DFT results

At the GW (G0W0 from PBE) level, wurtzite ZnO in P63mc (-2.4% biaxial strain in the (0001) plane) shows a computed energy band gap of 1.9 eV. When unstrained ZnO (P63mc) is measured, the band gap is 3.2 eV (300 K).

At the r2SCAN meta-GGA level, ZnNiC<sub>4</sub>N<sub>4</sub> in No. 129 shows a computed energy band gap of 2.6 eV.

According to GW (G0W0 from PBE), ordered Ge<sub>0.75</sub>Si<sub>0.25</sub> in No. 115 has a computed energy band gap of 0.7 eV.

According to HSE06 hybrid DFT, GaMg<sub>2</sub>SbO<sub>6</sub> in No. 146 has a computed energy band gap of 4.5 eV.